First-principles data

Q: What does r²SCAN+rVV10 give for BiCaHf in #129?
A: The density of states at the Fermi level with spin-orbit coupling is 0.29 per eV per atom.

Task: estimate the r²SCAN result for AgPt2Zn in #166.
Answer: modulus of rigidity 54.9 GPa, E 150 GPa, ν 0.36, mass density 15.3 g/cm^3, incompressibility K 179 GPa and universal elastic anisotropy index 1.0

Q: What does r²SCAN give for AlAuPr in #62 (remark: metallic, and in good metals electrons carry most of the heat)?
A: The κ_el at 300 K from the Wiedemann–Franz relation is 8.5 W m⁻¹ K⁻¹, the ratio of bulk to shear moduli (K/G) is 2.43, the longitudinal sound velocity is 3.83 km s⁻¹, the shear wave velocity is 1.97 km s⁻¹, the average sound speed v_avg is 2.21 km s⁻¹, the θ_D is 233 K and the theoretical minimum κ_L is 0.54 W m⁻¹ K⁻¹.

Q: What does r²SCAN give for GdAu in Pm-3m?
A: The average Gd Bader charge is 1.57 e and the average Au Bader charge is -1.57 e.

Q: What does r²SCAN give for AmH3Pd in #221?
A: The Am-projected spin moment magnitude from a calculation with spin-orbit coupling is 6.08 μ_B and the total spin magnetic moment with spin-orbit coupling is 6.93 μB per formula unit.

Task: estimate the r²SCAN result for SrSc2Pt3 in P4/mmm.
Answer: volume-normalized absorption cross section of a small nanosphere in water (400–700 nm) 30 μm²/μm³ and volume-normalized absorption cross section of a small nanosphere in water (700–1350 nm) 5.4 μm²/μm³

Task: estimate the r²SCAN result for V on Te's site in amorphous TeO2 (mean over sites) (remark: the same calculation in HSE06 failed its lab check; a learned potential made the glass).
Answer: trap level E_t − E_v (0/1+) 1.70 eV, trap level E_t − E_v (1-/0) 2.00 eV, trap level E_t − E_v (2-/1-) 2.40 eV and trap level E_t − E_v (2-/0) 2.20 eV

Task: estimate the HSE06 result for Cu4MgTi in #65.
Answer: calculated band gap 0.00 eV

Task: estimate the MS0 result for GaPSeTe3 in #1.
Answer: cell volume per atom 32.5 A^3/atom

Q: What does DD-RSH-CAM give for Mg at the As position in As2Se3 (arsenic triselenide) in #2 (Wyckoff site 2i, x = 0.06, y = 0.13, z = 0.16)?
A: The trap level E_t − E_v (1-/1+) is 0.74 eV and the trap depth E_c − E_t (1-/1+) is 1.41 eV.

Q: What does r²SCAN+rVV10 give for AgCs3O2 in #58?
A: The electron effective mass along c is 0.65 m_0, the effective electron mass in the a direction is 0.84 m_0 and the effective electron mass in the b direction is 3.6 m_0.

Q: What does HSE06 give for AlCa2F8 in #12?
A: The calculated band gap is 1.91 eV.

Task: estimate the r²SCAN result for RuV11 in #71.
Answer: cell volume per atom 13.2 A^3/atom

Task: estimate the r²SCAN+U shifted to the HSE06 gap result for Cu3O4Ti in #14.
Answer: refractive index at 589 nm for light polarized almost perpendicular to the bc plane 2.81, RI at 589 nm (along b) 2.91 and refractive index n for 589 nm light polarised at 8° to the c axis 3.35

As measured, SiO2 (phase not stated) has a band gap of 9.0 eV (300 K).
Task: estimate the r²SCAN result for SiO2 (silica) in #148.
Answer: calculated band gap 6.44 eV

Task: estimate the r²SCAN+D3(BJ) result for SSeV in #6 (spins antiparallel between neighbouring (001) planes).
Answer: net magnetization 0.01 μ_B/atom

Task: estimate the r²SCAN result for O6PtSr2Y in #14.
Answer: net magnetization 0.10 μ_B/atom

Q: What does r²SCAN give for CP3Sc8Te3 in #166?
A: The volume-normalized absorption cross section of a small nanosphere in water (400–700 nm) is 11 μm²/μm³ and the volume-normalized absorption cross section of a small nanosphere in water (700–1350 nm) is 10 μm²/μm³.

Task: estimate the r²SCAN result for AlLa2Pd3Si4 in #115.
Answer: C11 194 GPa, C12 66.7 GPa, C13 97.7 GPa, C33 175 GPa, C44 67.4 GPa and C66 44.0 GPa

Q: What does r²SCAN+rVV10 give for AgCs6I5 in #12?
A: The cell volume per atom is 55.9 A^3/atom.

Task: estimate the r²SCAN result for O8P2YbZn2 in #2.
Answer: Yb 5d PDOS at E_F (states/eV/Yb atom) 0.015, Yb 4f PDOS at E_F (states/eV/Yb atom) 3.71, Zn 3d PDOS at E_F (states/eV/Zn atom) 0.00, P 3p PDOS at E_F (states/eV/P atom) 0.003 and O 2p PDOS at E_F (states/eV/O atom) 0.006

Q: What does r²SCAN give for the (10-11) surface of Mg2B in R3m (ending in B over Mg)?
A: The vacuum work function is 3.89 eV.

Q: What does r²SCAN give for RhZn in #12?
A: The ΔE_f is -0.36 eV/atom.

Q: What does PBEsol give for K2CrO2 in P-3m1?
A: The net magnetization is 0.59 μ_B/atom.